Calculated properties

Ag3SeO3F3 (space group R3); r²SCAN+SOC (remark: The undoped crystal's own electrons and holes change the coefficient by 10 μV/K or more up to 10²¹ per cm³ at 300 K, up to 10²¹ at 600 K and up to 10²¹ at 900 K, and the second set's often at heavier doping and lower temperature too. Those values, of which some even have their sign reversed, hang on the overlap, and on giving electrons and holes the same relaxation time. r2SCAN can close a real gap. HSE06 gives these bands a gap of 0.95 eV; The holes are so heavy that they may hop rather than move in bands, which the calculation assumes); undoped Seebeck coefficient at 300 K -32 uV/K; undoped Seebeck coefficient at 600 K -57 uV/K; undoped Seebeck coefficient at 900 K -72 uV/K
Zr₂FePdSb₂ (space group I4̄2d, no. 122); r²SCAN+SOC (remark: The undoped crystal's own electrons and holes change the coefficient by 10 μV/K or more up to 10¹⁸ per cm³ at 600 K and up to 10¹⁹ at 900 K, and the second set's often at heavier doping and lower temperature too. Those values, of which some even have their sign reversed, hang on the gap, and on giving electrons and holes the same relaxation time. HSE06 gives these bands a gap of 1.12 eV); thermopower S (undoped, a direction, 600 K) -41 uV/K; thermopower S (undoped, a direction, 900 K) -32 uV/K; Seebeck coefficient Sc of the undoped material at 600 K -663 uV/K; Seebeck coefficient Sc of the undoped material at 900 K -458 uV/K
Bi₃ScSe₆ (space group P2₁/m, no. 11); r²SCAN+SOC (remark: The undoped crystal's own electrons and holes change the coefficient by 10 μV/K or more up to 10¹⁹ per cm³ at 600 K and up to 10²⁰ at 900 K, and the second set's often at heavier doping and lower temperature too. Those values, of which some even have their sign reversed, hang on the gap, and on giving electrons and holes the same relaxation time. r2SCAN usually makes a gap too narrow. HSE06 gives these bands a gap of 0.56 eV); undoped Seebeck coefficient at 300 K -222 uV/K; undoped Seebeck coefficient at 600 K -142 uV/K; undoped Seebeck coefficient at 900 K -103 uV/K
Hg(OH)F (space group P2₁2₁2₁, no. 19); r²SCAN+SOC; thermopower S (undoped, a direction, 900 K) -722 uV/K; intrinsic Sbb(900 K) -616 uV/K; Seebeck coefficient Sc of the undoped material at 900 K -609 uV/K
RhSbSe (space group P2₁3, no. 198); r²SCAN+SOC (remark: The undoped crystal's own electrons and holes change the coefficient by 10 μV/K or more up to 10¹⁹ per cm³ at 900 K, and the second set's often at heavier doping and lower temperature too. Those values hang on the gap, and on giving electrons and holes the same relaxation time. r2SCAN usually makes a gap too narrow. HSE06 gives these bands a gap of 1.13 eV); undoped Seebeck coefficient at 600 K 427 uV/K; undoped Seebeck coefficient at 900 K 224 uV/K
PbPdF₄ (space group I4/mcm, no. 140); r²SCAN+SOC (remark: The undoped crystal's own electrons and holes change the coefficient by 10 μV/K or more up to 10¹⁹ per cm³ at 900 K, and the second set's often at heavier doping and lower temperature too. Those values, of which some even have their sign reversed, hang on the gap, and on giving electrons and holes the same relaxation time. r2SCAN usually makes a gap too narrow. HSE06 gives these bands a gap of 2.87 eV; The holes are so heavy that they may hop rather than move in bands, which the calculation assumes); thermopower S (undoped, a direction, 900 K) -680 uV/K; Seebeck coefficient Sc of the undoped material at 900 K -727 uV/K
YAlC (space group Cmcm); r²SCAN+SOC (remark: The undoped crystal's own electrons and holes change the coefficient by 10 μV/K or more up to 10²¹ per cm³ at 300 K, up to 10²¹ at 600 K and up to 10²¹ at 900 K, and the second set's often at heavier doping and lower temperature too. Those values, of which some even have their sign reversed, hang on the overlap, and on giving electrons and holes the same relaxation time. r2SCAN can close a real gap. HSE06 gives these bands no gap); Seebeck coefficient Sc of the undoped material at 300 K -7 uV/K; Seebeck coefficient Sc of the undoped material at 600 K -12 uV/K; Seebeck coefficient Sc of the undoped material at 900 K -16 uV/K
InSnTe (space group R-3m); HSE06+SOC; thermopower S (undoped, a direction, 300 K) -275 uV/K; thermopower S (undoped, a direction, 600 K) -116 uV/K; thermopower S (undoped, a direction, 900 K) -89 uV/K; Seebeck coefficient Sc of the undoped material at 300 K -60 uV/K; Seebeck coefficient Sc of the undoped material at 600 K -87 uV/K; Seebeck coefficient Sc of the undoped material at 900 K -91 uV/K
Ba₃Ir(CN)₃ (space group P6₃/m, no. 176); HSE06+SOC; thermopower S (undoped, a direction, 600 K) -797 uV/K; thermopower S (undoped, a direction, 900 K) -584 uV/K; Seebeck coefficient Sc of the undoped material at 600 K 316 uV/K; Seebeck coefficient Sc of the undoped material at 900 K 236 uV/K
Y4N2Te2Se (space group C2/m); HSE06+SOC; undoped Seebeck coefficient at 600 K 273 uV/K; undoped Seebeck coefficient at 900 K 182 uV/K
ThTe₃ (space group P2₁/m, no. 11); r²SCAN+SOC (remark: The undoped crystal's own electrons and holes change the coefficient by 10 μV/K or more up to 10¹⁹ per cm³ at 600 K and up to 10²⁰ at 900 K, and the second set's often at heavier doping and lower temperature too. Those values, of which some even have their sign reversed, hang on the gap, and on giving electrons and holes the same relaxation time. r2SCAN usually makes a gap too narrow); thermopower S (undoped, best-conducting direction, 300 K) -906 uV/K; thermopower S (undoped, best-conducting direction, 600 K) -575 uV/K; thermopower S (undoped, best-conducting direction, 900 K) -445 uV/K; 300 K undoped thermopower along the axis of second-highest σ 913 uV/K; 600 K undoped thermopower along the axis of second-highest σ 544 uV/K; 900 K undoped thermopower along the axis of second-highest σ 436 uV/K
La₂N₂Se (space group C2/c, no. 15); r²SCAN+SOC (remark: The undoped crystal's own electrons and holes change the coefficient by 10 μV/K or more up to 10¹⁹ per cm³ at 900 K, and the second set's often at heavier doping and lower temperature too. Those values hang on the gap, and on giving electrons and holes the same relaxation time. r2SCAN usually makes a gap too narrow. HSE06 gives these bands a gap of 1.28 eV); undoped Seebeck coefficient at 600 K 21 uV/K; undoped Seebeck coefficient at 900 K 74 uV/K
HgBeTe₂ (space group Cm, no. 8); HSE06+SOC; undoped Seebeck coefficient at 900 K -119 uV/K
SrGaSbO (space group P6₃mc, no. 186); r²SCAN+SOC; undoped Seebeck coefficient at 900 K -55 uV/K
PbIF (space group P4/nmm); r²SCAN+SOC; thermopower S (undoped, a direction, 900 K) -700 uV/K; Seebeck coefficient Sc of the undoped material at 900 K -626 uV/K
AgAsO3 (space group C2/m); r²SCAN+SOC (remark: The undoped crystal's own electrons and holes change the coefficient by 10 μV/K or more up to 10¹⁹ per cm³ at 900 K, and the second set's often at heavier doping and lower temperature too. Those values, of which some even have their sign reversed, hang on the gap, and on giving electrons and holes the same relaxation time. r2SCAN usually makes a gap too narrow. HSE06 gives these bands a gap of 1.97 eV); thermopower S (undoped, best-conducting direction, 600 K) -140 uV/K; thermopower S (undoped, best-conducting direction, 900 K) -138 uV/K; 600 K undoped thermopower along the axis of second-highest σ -586 uV/K; 900 K undoped thermopower along the axis of second-highest σ -404 uV/K; Seebeck coeff. (intrinsic, 3rd most conductive direction, 600 K) -717 uV/K; Seebeck coeff. (intrinsic, 3rd most conductive direction, 900 K) -493 uV/K
La4N2Te2S (space group C2/m); HSE06+SOC; undoped Seebeck coefficient at 600 K 54 uV/K; undoped Seebeck coefficient at 900 K 13 uV/K
RhPS₄ (space group P1̄, no. 2); r²SCAN+SOC (remark: The undoped crystal's own electrons and holes change the coefficient by 10 μV/K or more up to 10¹⁸ per cm³ at 900 K, and the second set's often at heavier doping and lower temperature too. Those values hang on the gap, and on giving electrons and holes the same relaxation time. r2SCAN usually makes a gap too narrow. HSE06 gives these bands a gap of 2.11 eV); thermopower S (undoped, best-conducting direction, 900 K) 362 uV/K; 900 K undoped thermopower along the axis of second-highest σ -659 uV/K; Seebeck coeff. (intrinsic, 3rd most conductive direction, 900 K) -484 uV/K
In₄GeSb₂Te (space group I4̄2m, no. 121); HSE06+SOC; thermopower S (undoped, a direction, 300 K) -320 uV/K; thermopower S (undoped, a direction, 600 K) -166 uV/K; thermopower S (undoped, a direction, 900 K) -123 uV/K; Seebeck coefficient Sc of the undoped material at 300 K -312 uV/K; Seebeck coefficient Sc of the undoped material at 600 K -161 uV/K; Seebeck coefficient Sc of the undoped material at 900 K -116 uV/K
KP (space group P2₁2₁2₁, no. 19); HSE06+SOC; undoped Seebeck coefficient at 900 K -457 uV/K
AgAs2 (space group P21/c); HSE06+SOC; thermopower S (undoped, best-conducting direction, 600 K) -210 uV/K; thermopower S (undoped, best-conducting direction, 900 K) -195 uV/K; 600 K undoped thermopower along the axis of second-highest σ -41 uV/K; 900 K undoped thermopower along the axis of second-highest σ 24 uV/K; Seebeck coeff. (intrinsic, 3rd most conductive direction, 600 K) -451 uV/K; Seebeck coeff. (intrinsic, 3rd most conductive direction, 900 K) -238 uV/K
YSc3S6 (space group P21/m); r²SCAN+SOC (remark: The undoped crystal's own electrons and holes change the coefficient by 10 μV/K or more up to 10¹⁸ per cm³ at 900 K, and the second set's often at heavier doping and lower temperature too. Those values hang on the gap, and on giving electrons and holes the same relaxation time. r2SCAN usually makes a gap too narrow. HSE06 gives these bands a gap of 1.55 eV); thermopower S (undoped, best-conducting direction, 600 K) 656 uV/K; thermopower S (undoped, best-conducting direction, 900 K) 443 uV/K; 600 K undoped thermopower along the axis of second-highest σ -469 uV/K; 900 K undoped thermopower along the axis of second-highest σ -324 uV/K; Seebeck coeff. (intrinsic, 3rd most conductive direction, 900 K) 106 uV/K
PbP₇ (space group P2₁/c, no. 14); r²SCAN+SOC (remark: The undoped crystal's own electrons and holes change the coefficient by 10 μV/K or more up to 10¹⁸ per cm³ at 900 K, and the second set's often at heavier doping and lower temperature too. Those values hang on the gap, and on giving electrons and holes the same relaxation time. r2SCAN usually makes a gap too narrow. HSE06 gives these bands a gap of 1.21 eV); thermopower S (undoped, best-conducting direction, 600 K) 715 uV/K; thermopower S (undoped, best-conducting direction, 900 K) 543 uV/K; 600 K undoped thermopower along the axis of second-highest σ -187 uV/K; 900 K undoped thermopower along the axis of second-highest σ -108 uV/K; Seebeck coeff. (intrinsic, 3rd most conductive direction, 600 K) -327 uV/K; Seebeck coeff. (intrinsic, 3rd most conductive direction, 900 K) -269 uV/K
Ba3SnP3 (space group P21/c); HSE06+SOC; undoped Seebeck coefficient at 900 K 333 uV/K
Nb₂PdS₆ (space group C2/m, no. 12); r²SCAN+SOC (remark: The undoped crystal's own electrons and holes change the coefficient by 10 μV/K or more up to 10²⁰ per cm³ at 300 K, up to 10²⁰ at 600 K and up to 10²¹ at 900 K, and the second set's often at heavier doping and lower temperature too. Those values, of which some even have their sign reversed, hang on the overlap, and on giving electrons and holes the same relaxation time. r2SCAN can close a real gap. HSE06 gives these bands a gap of 0.01 eV); undoped Seebeck coefficient at 300 K -19 uV/K; undoped Seebeck coefficient at 600 K -21 uV/K; undoped Seebeck coefficient at 900 K -20 uV/K
CdGaSbS (space group R3m, no. 160); HSE06+SOC; undoped Seebeck coefficient at 600 K -93 uV/K; undoped Seebeck coefficient at 900 K -89 uV/K
CdSnSbAs (space group I212121); r²SCAN+SOC (remark: The undoped crystal's own electrons and holes change the coefficient by 10 μV/K or more up to 10¹⁹ per cm³ at 300 K, up to 10¹⁹ at 600 K and up to 10²⁰ at 900 K, and the second set's often at heavier doping and lower temperature too. Those values, of which some even have their sign reversed, hang on the gap, and on giving electrons and holes the same relaxation time. r2SCAN usually makes a gap too narrow. HSE06 gives these bands a gap of 0.01 eV); undoped Seebeck coefficient at 300 K -61 uV/K; undoped Seebeck coefficient at 600 K -71 uV/K; undoped Seebeck coefficient at 900 K -81 uV/K
Li₂MgSi (space group P4̄3m, no. 215); HSE06+SOC; undoped Seebeck coefficient at 300 K 293 uV/K; undoped Seebeck coefficient at 600 K 151 uV/K; undoped Seebeck coefficient at 900 K 105 uV/K
NbSiSb (space group P4/nmm, no. 129); r²SCAN+SOC (remark: The undoped crystal's own electrons and holes change the coefficient by 10 μV/K or more up to 10²¹ per cm³ at 300 K, up to 10²¹ at 600 K and up to 10²¹ at 900 K, and the second set's often at heavier doping and lower temperature too. Those values, of which some even have their sign reversed, hang on the overlap, and on giving electrons and holes the same relaxation time. HSE06 gives these bands no gap); thermopower S (undoped, a direction, 300 K) -8 uV/K; thermopower S (undoped, a direction, 600 K) -8 uV/K; thermopower S (undoped, a direction, 900 K) -6 uV/K; Seebeck coefficient Sc of the undoped material at 600 K -10 uV/K; Seebeck coefficient Sc of the undoped material at 900 K -13 uV/K
LuAuSi (space group P6̄m2, no. 187); r²SCAN+SOC (remark: The undoped crystal's own electrons and holes change the coefficient by 10 μV/K or more up to 10²⁰ per cm³ at 300 K, up to 10²⁰ at 600 K and up to 10²¹ at 900 K, and the second set's often at heavier doping and lower temperature too. Those values, of which some even have their sign reversed, hang on the overlap, and on giving electrons and holes the same relaxation time. r2SCAN can close a real gap. HSE06 gives these bands no gap); undoped Seebeck coefficient at 300 K -11 uV/K; undoped Seebeck coefficient at 600 K -18 uV/K; undoped Seebeck coefficient at 900 K -22 uV/K
AgGaTeSe (space group Cc, no. 9); HSE06+SOC; thermopower S (undoped, best-conducting direction, 600 K) -566 uV/K; thermopower S (undoped, best-conducting direction, 900 K) -449 uV/K; 600 K undoped thermopower along the axis of second-highest σ -705 uV/K; 900 K undoped thermopower along the axis of second-highest σ -454 uV/K; Seebeck coeff. (intrinsic, 3rd most conductive direction, 600 K) -710 uV/K; Seebeck coeff. (intrinsic, 3rd most conductive direction, 900 K) -477 uV/K
K₂CdPb (space group Cmcm, no. 63); r²SCAN+SOC (remark: The undoped crystal's own electrons and holes change the coefficient by 10 μV/K or more up to 10¹⁸ per cm³ at 300 K, up to 10²⁰ at 600 K and up to 10²⁰ at 900 K, and the second set's often at heavier doping and lower temperature too. Those values, of which some even have their sign reversed, hang on the gap, and on giving electrons and holes the same relaxation time. r2SCAN usually makes a gap too narrow. HSE06 gives these bands a gap of 0.36 eV); Seebeck coefficient Sc of the undoped material at 300 K -237 uV/K; Seebeck coefficient Sc of the undoped material at 600 K -201 uV/K; Seebeck coefficient Sc of the undoped material at 900 K -187 uV/K